Simulation summary

Positive charge carriers (holes) in MgGeP2 (No. 115) was studied in r2SCAN+SOC (remark: The undoped crystal's own electrons and holes change the coefficient by 10 μV/K or more up to 10¹⁸ per cm³ at 600 K and up to 10¹⁹ at 900 K, and the second set's often at heavier doping and lower temperature too. Those values, of which some even have their sign reversed, hang on the gap, and on giving electrons and holes the same relaxation time. r2SCAN usually makes a gap too narrow. HSE06 gives these bands a gap of 1.01 eV), where its 600 K Seebeck coefficient when doped to 1e+18 carriers per cubic centimeter equals 319 uV/K, its 600 K Seebeck coefficient when doped to 1e+19 carriers per cubic centimeter equals 540 uV/K, its 600 K Seebeck coefficient when doped to 1e+20 carriers per cubic centimeter equals 351 uV/K and its 600 K Seebeck coefficient when doped to 1e+21 carriers per cubic centimeter equals 161 uV/K.
Positive charge carriers (holes) in GaS2 (No. 2) was studied in r2SCAN+SOC (remark: The undoped crystal's own electrons and holes change the coefficient by 10 μV/K or more up to 10¹⁸ per cm³ at 900 K, and the second set's often at heavier doping and lower temperature too. Those values hang on the gap, and on giving electrons and holes the same relaxation time. r2SCAN usually makes a gap too narrow. HSE06 gives these bands a gap of 2.16 eV), where its 600 K Seebeck coefficient when doped to 1e+18 carriers per cubic centimeter equals 771 uV/K, its 600 K Seebeck coefficient when doped to 1e+19 carriers per cubic centimeter equals 573 uV/K, its 600 K Seebeck coefficient when doped to 1e+20 carriers per cubic centimeter equals 375 uV/K and its 600 K Seebeck coefficient when doped to 1e+21 carriers per cubic centimeter equals 178 uV/K.
Electrons in Zn(HSeO3)2·2H2O (P21/c) was studied in r2SCAN+SOC, where its 600 K Seebeck coefficient when doped to 1e+18 carriers per cubic centimeter equals -715 uV/K, its 600 K Seebeck coefficient when doped to 1e+19 carriers per cubic centimeter equals -517 uV/K, its 600 K Seebeck coefficient when doped to 1e+20 carriers per cubic centimeter equals -321 uV/K and its 600 K Seebeck coefficient when doped to 1e+21 carriers per cubic centimeter equals -137 uV/K.
Positive charge carriers (holes) in Bi3InSn2Se8 (No. 12) was studied in HSE06+SOC, where its 600 K Seebeck coefficient when doped to 1e+18 carriers per cubic centimeter equals -97 uV/K, its 600 K Seebeck coefficient when doped to 1e+20 carriers per cubic centimeter equals 174 uV/K and its 600 K Seebeck coefficient when doped to 1e+21 carriers per cubic centimeter equals 88 uV/K.
Electrons in the conduction band of Ca4Al6O12Te (No. 217) was studied in HSE06+SOC, where its 600 K Seebeck coefficient when doped to 1e+18 carriers per cubic centimeter equals -464 uV/K, its 600 K Seebeck coefficient when doped to 1e+19 carriers per cubic centimeter equals -269 uV/K and its 600 K Seebeck coefficient when doped to 1e+20 carriers per cubic centimeter equals -104 uV/K.
Within HSE06+SOC, positive charge carriers (holes) in NbS2Br2 (No. 2) is found to have a 600 K Seebeck coefficient when doped to 1e+18 carriers per cubic centimeter of 732 uV/K, a 600 K Seebeck coefficient when doped to 1e+19 carriers per cubic centimeter of 534 uV/K, a 600 K Seebeck coefficient when doped to 1e+20 carriers per cubic centimeter of 335 uV/K and a 600 K Seebeck coefficient when doped to 1e+21 carriers per cubic centimeter of 136 uV/K.
Within HSE06+SOC, electrons in PKU-5 (Al4B6O15) is found to have a 600 K Seebeck coefficient when doped to 1e+18 carriers per cubic centimeter of -518 uV/K, a 600 K Seebeck coefficient when doped to 1e+19 carriers per cubic centimeter of -322 uV/K and a 600 K Seebeck coefficient when doped to 1e+20 carriers per cubic centimeter of -142 uV/K.
Electrons in the conduction band of LiBiF6 (No. 148) was studied in HSE06+SOC, where its 600 K Seebeck coefficient when doped to 1e+18 carriers per cubic centimeter equals -617 uV/K, its 600 K Seebeck coefficient when doped to 1e+19 carriers per cubic centimeter equals -419 uV/K, its 600 K Seebeck coefficient when doped to 1e+20 carriers per cubic centimeter equals -228 uV/K and its 600 K Seebeck coefficient when doped to 1e+21 carriers per cubic centimeter equals -79 uV/K.
Within r2SCAN+SOC, electrons in LuTa3O9 (P21/m) is found to have a 600 K Seebeck coefficient when doped to 1e+18 carriers per cubic centimeter of -696 uV/K, a 600 K Seebeck coefficient when doped to 1e+19 carriers per cubic centimeter of -498 uV/K, a 600 K Seebeck coefficient when doped to 1e+20 carriers per cubic centimeter of -303 uV/K and a 600 K Seebeck coefficient when doped to 1e+21 carriers per cubic centimeter of -125 uV/K.
Positive charge carriers (holes) in Ba3Nb2O2(PO4)4 (No. 2) was studied in r2SCAN+SOC, where its 600 K Seebeck coefficient when doped to 1e+18 carriers per cubic centimeter equals 713 uV/K, its 600 K Seebeck coefficient when doped to 1e+19 carriers per cubic centimeter equals 515 uV/K, its 600 K Seebeck coefficient when doped to 1e+20 carriers per cubic centimeter equals 317 uV/K and its 600 K Seebeck coefficient when doped to 1e+21 carriers per cubic centimeter equals 123 uV/K.
Within HSE06+SOC, electrons in CdGa4P4S (R3m) is found to have a 600 K Seebeck coefficient when doped to 1e+18 carriers per cubic centimeter of -640 uV/K, a 600 K Seebeck coefficient when doped to 1e+19 carriers per cubic centimeter of -442 uV/K, a 600 K Seebeck coefficient when doped to 1e+20 carriers per cubic centimeter of -247 uV/K and a 600 K Seebeck coefficient when doped to 1e+21 carriers per cubic centimeter of -82 uV/K.
Electrons in the conduction band of Y2TeO6 (No. 19) was studied in r2SCAN+SOC, where its 600 K Seebeck coefficient when doped to 1e+18 carriers per cubic centimeter equals -521 uV/K, its 600 K Seebeck coefficient when doped to 1e+19 carriers per cubic centimeter equals -325 uV/K and its 600 K Seebeck coefficient when doped to 1e+20 carriers per cubic centimeter equals -146 uV/K.
Holes in CaAl2Se4 (Cccm) was studied in r2SCAN+SOC, where its 600 K Seebeck coefficient when doped to 1e+18 carriers per cubic centimeter equals 684 uV/K, its 600 K Seebeck coefficient when doped to 1e+19 carriers per cubic centimeter equals 486 uV/K, its 600 K Seebeck coefficient when doped to 1e+20 carriers per cubic centimeter equals 291 uV/K and its 600 K Seebeck coefficient when doped to 1e+21 carriers per cubic centimeter equals 117 uV/K.
Electrons in the conduction band of Cd3Zn2TeSe4 (No. 44) was studied in r2SCAN+SOC, where its 600 K Seebeck coefficient when doped to 1e+18 carriers per cubic centimeter equals -299 uV/K and its 600 K Seebeck coefficient when doped to 1e+19 carriers per cubic centimeter equals -129 uV/K.
Within r2SCAN+SOC, positive charge carriers (holes) in InMo3Se3 (No. 176) (remark: The undoped crystal's own electrons and holes change the coefficient by 10 μV/K or more up to 10²⁰ per cm³ at 300 K, up to 10²⁰ at 600 K and up to 10²⁰ at 900 K, and the second set's often at heavier doping and lower temperature too. Those values, of which some even have their sign reversed, hang on the overlap, and on giving electrons and holes the same relaxation time. r2SCAN can close a real gap. HSE06 gives these bands no gap) is found to have a 600 K Seebeck coefficient when doped to 1e+21 carriers per cubic centimeter of -18 uV/K.
Within HSE06+SOC, electrons in Ge2SeS (P21/m) is found to have a 600 K Seebeck coefficient when doped to 1e+18 carriers per cubic centimeter of -663 uV/K, a 600 K Seebeck coefficient when doped to 1e+19 carriers per cubic centimeter of -465 uV/K, a 600 K Seebeck coefficient when doped to 1e+20 carriers per cubic centimeter of -268 uV/K and a 600 K Seebeck coefficient when doped to 1e+21 carriers per cubic centimeter of -90 uV/K.
Within r2SCAN+SOC, electrons in the conduction band of RhTeCl (No. 12) (remark: The undoped crystal's own electrons and holes change the coefficient by 10 μV/K or more up to 10¹⁹ per cm³ at 900 K, and the second set's often at heavier doping and lower temperature too. Those values hang on the gap, and on giving electrons and holes the same relaxation time. r2SCAN usually makes a gap too narrow. HSE06 gives these bands a gap of 1.63 eV) is found to have a 600 K Seebeck coefficient when doped to 1e+18 carriers per cubic centimeter of -697 uV/K, a 600 K Seebeck coefficient when doped to 1e+19 carriers per cubic centimeter of -501 uV/K, a 600 K Seebeck coefficient when doped to 1e+20 carriers per cubic centimeter of -307 uV/K and a 600 K Seebeck coefficient when doped to 1e+21 carriers per cubic centimeter of -136 uV/K.
Electrons in alpha-PtO2 (P-3m1) was studied in HSE06+SOC, where its 600 K Seebeck coefficient when doped to 1e+18 carriers per cubic centimeter equals -744 uV/K, its 600 K Seebeck coefficient when doped to 1e+19 carriers per cubic centimeter equals -546 uV/K, its 600 K Seebeck coefficient when doped to 1e+20 carriers per cubic centimeter equals -350 uV/K and its 600 K Seebeck coefficient when doped to 1e+21 carriers per cubic centimeter equals -170 uV/K.
Electrons in the conduction band of NdAgPb (No. 186) was studied in r2SCAN+SOC (remark: The undoped crystal's own electrons and holes change the coefficient by 10 μV/K or more up to 10²¹ per cm³ at 300 K, up to 10²¹ at 600 K and up to 10²¹ at 900 K, and the second set's often at heavier doping and lower temperature too. Those values hang on the overlap, and on giving electrons and holes the same relaxation time. r2SCAN can close a real gap. In the DFT code and without spin-orbit coupling, HSE06 gives these bands no gap), where its 600 K Seebeck coefficient when doped to 1e+18 carriers per cubic centimeter equals -31 uV/K, its 600 K Seebeck coefficient when doped to 1e+19 carriers per cubic centimeter equals -32 uV/K, its 600 K Seebeck coefficient when doped to 1e+20 carriers per cubic centimeter equals -35 uV/K and its 600 K Seebeck coefficient when doped to 1e+21 carriers per cubic centimeter equals -43 uV/K.
Within HSE06+SOC, positive charge carriers (holes) in InTaO4 (No. 12) is found to have a 600 K Seebeck coefficient when doped to 1e+18 carriers per cubic centimeter of 779 uV/K, a 600 K Seebeck coefficient when doped to 1e+19 carriers per cubic centimeter of 581 uV/K, a 600 K Seebeck coefficient when doped to 1e+20 carriers per cubic centimeter of 383 uV/K and a 600 K Seebeck coefficient when doped to 1e+21 carriers per cubic centimeter of 193 uV/K.
Electrons in the conduction band of SrBiO2I (No. 63) was studied in HSE06+SOC, where its 600 K Seebeck coefficient when doped to 1e+18 carriers per cubic centimeter equals -642 uV/K, its 600 K Seebeck coefficient when doped to 1e+19 carriers per cubic centimeter equals -444 uV/K, its 600 K Seebeck coefficient when doped to 1e+20 carriers per cubic centimeter equals -246 uV/K and its 600 K Seebeck coefficient when doped to 1e+21 carriers per cubic centimeter equals -69 uV/K.
Electrons in the conduction band of MgAgAs-type HoAuSn was studied in r2SCAN+SOC (remark: The undoped crystal's own electrons and holes change the coefficient by 10 μV/K or more up to 10²⁰ per cm³ at 300 K, up to 10²⁰ at 600 K and up to 10²⁰ at 900 K, and the second set's often at heavier doping and lower temperature too. Those values hang on the overlap, and on giving electrons and holes the same relaxation time. r2SCAN can close a real gap. In the DFT code and without spin-orbit coupling, HSE06 gives these bands a gap of 0.21 eV), where its 600 K Seebeck coefficient when doped to 1e+18 carriers per cubic centimeter equals -42 uV/K, its 600 K Seebeck coefficient when doped to 1e+19 carriers per cubic centimeter equals -50 uV/K, its 600 K Seebeck coefficient when doped to 1e+20 carriers per cubic centimeter equals -106 uV/K and its 600 K Seebeck coefficient when doped to 1e+21 carriers per cubic centimeter equals -67 uV/K.
Within HSE06+SOC, positive charge carriers (holes) in BaCa2Sb2 (No. 164) is found to have a 600 K Seebeck coefficient when doped to 1e+18 carriers per cubic centimeter of 617 uV/K, a 600 K Seebeck coefficient when doped to 1e+19 carriers per cubic centimeter of 421 uV/K, a 600 K Seebeck coefficient when doped to 1e+20 carriers per cubic centimeter of 241 uV/K and a 600 K Seebeck coefficient when doped to 1e+21 carriers per cubic centimeter of 119 uV/K.
Positive charge carriers (holes) in HfSn2F8 (No. 12) was studied in HSE06+SOC, where its 600 K Seebeck coefficient when doped to 1e+18 carriers per cubic centimeter equals 690 uV/K, its 600 K Seebeck coefficient when doped to 1e+19 carriers per cubic centimeter equals 492 uV/K, its 600 K Seebeck coefficient when doped to 1e+20 carriers per cubic centimeter equals 299 uV/K and its 600 K Seebeck coefficient when doped to 1e+21 carriers per cubic centimeter equals 137 uV/K.
Within r2SCAN+SOC, electrons in the conduction band of InTa3O9 (No. 11) is found to have a 600 K Seebeck coefficient when doped to 1e+18 carriers per cubic centimeter of -608 uV/K, a 600 K Seebeck coefficient when doped to 1e+19 carriers per cubic centimeter of -411 uV/K, a 600 K Seebeck coefficient when doped to 1e+20 carriers per cubic centimeter of -223 uV/K and a 600 K Seebeck coefficient when doped to 1e+21 carriers per cubic centimeter of -90 uV/K.
Positive charge carriers (holes) in tetragonal WSi2 (No. 139) was studied in HSE06+SOC, where its 600 K Seebeck coefficient when doped to 1e+18 carriers per cubic centimeter equals 0 uV/K, its 600 K Seebeck coefficient when doped to 1e+19 carriers per cubic centimeter equals 0 uV/K, its 600 K Seebeck coefficient when doped to 1e+20 carriers per cubic centimeter equals 0 uV/K and its 600 K Seebeck coefficient when doped to 1e+21 carriers per cubic centimeter equals 4 uV/K.
Electrons in the conduction band of ordered RuAs1.5P0.5 (No. 6) was studied in r2SCAN+SOC (remark: The undoped crystal's own electrons and holes change the coefficient by 10 μV/K or more up to 10¹⁹ per cm³ at 600 K and up to 10²⁰ at 900 K, and the second set's often at heavier doping and lower temperature too. Those values, of which some even have their sign reversed, hang on the gap, and on giving electrons and holes the same relaxation time. r2SCAN usually makes a gap too narrow. HSE06 gives these bands a gap of 0.84 eV), where its 600 K Seebeck coefficient when doped to 1e+18 carriers per cubic centimeter equals -178 uV/K, its 600 K Seebeck coefficient when doped to 1e+19 carriers per cubic centimeter equals -417 uV/K, its 600 K Seebeck coefficient when doped to 1e+20 carriers per cubic centimeter equals -239 uV/K and its 600 K Seebeck coefficient when doped to 1e+21 carriers per cubic centimeter equals -93 uV/K.
Electrons in Ge2Sb2S5 (P-3m1) was studied in HSE06+SOC, where its 600 K Seebeck coefficient when doped to 1e+18 carriers per cubic centimeter equals -53 uV/K, its 600 K Seebeck coefficient when doped to 1e+19 carriers per cubic centimeter equals -63 uV/K, its 600 K Seebeck coefficient when doped to 1e+20 carriers per cubic centimeter equals -129 uV/K and its 600 K Seebeck coefficient when doped to 1e+21 carriers per cubic centimeter equals -64 uV/K.
Within HSE06+SOC, positive charge carriers (holes) in LaV3O9 (No. 20) is found to have a 600 K Seebeck coefficient when doped to 1e+18 carriers per cubic centimeter of 760 uV/K, a 600 K Seebeck coefficient when doped to 1e+19 carriers per cubic centimeter of 562 uV/K, a 600 K Seebeck coefficient when doped to 1e+20 carriers per cubic centimeter of 363 uV/K and a 600 K Seebeck coefficient when doped to 1e+21 carriers per cubic centimeter of 163 uV/K.
Positive charge carriers (holes) in CaAl2TiO6 (No. 15) was studied in r2SCAN+SOC (remark: The holes are so heavy that they may hop rather than move in bands, which the calculation assumes), where its 600 K Seebeck coefficient when doped to 1e+18 carriers per cubic centimeter equals 814 uV/K, its 600 K Seebeck coefficient when doped to 1e+19 carriers per cubic centimeter equals 616 uV/K, its 600 K Seebeck coefficient when doped to 1e+20 carriers per cubic centimeter equals 417 uV/K and its 600 K Seebeck coefficient when doped to 1e+21 carriers per cubic centimeter equals 220 uV/K.
Positive charge carriers (holes) in pyrite-type PdSb2 was studied in r2SCAN+SOC (remark: The undoped crystal's own electrons and holes change the coefficient by 10 μV/K or more up to 10²¹ per cm³ at 300 K, up to 10²¹ at 600 K and up to 10²¹ at 900 K, and the second set's often at heavier doping and lower temperature too. Those values hang on the overlap, and on giving electrons and holes the same relaxation time. HSE06 gives these bands no gap), where its 600 K Seebeck coefficient when doped to 1e+18 carriers per cubic centimeter equals 28 uV/K, its 600 K Seebeck coefficient when doped to 1e+19 carriers per cubic centimeter equals 28 uV/K, its 600 K Seebeck coefficient when doped to 1e+20 carriers per cubic centimeter equals 29 uV/K and its 600 K Seebeck coefficient when doped to 1e+21 carriers per cubic centimeter equals 28 uV/K.
Electrons in the conduction band of Ba5Sb2O2 (No. 123) was studied in r2SCAN+SOC (remark: The undoped crystal's own electrons and holes change the coefficient by 10 μV/K or more up to 10¹⁸ per cm³ at 600 K and up to 10¹⁹ at 900 K, and the second set's often at heavier doping and lower temperature too. Those values hang on the gap, and on giving electrons and holes the same relaxation time. r2SCAN usually makes a gap too narrow. HSE06 gives these bands a gap of 0.68 eV), where its 600 K Seebeck coefficient when doped to 1e+18 carriers per cubic centimeter equals -409 uV/K, its 600 K Seebeck coefficient when doped to 1e+19 carriers per cubic centimeter equals -251 uV/K and its 600 K Seebeck coefficient when doped to 1e+20 carriers per cubic centimeter equals -100 uV/K.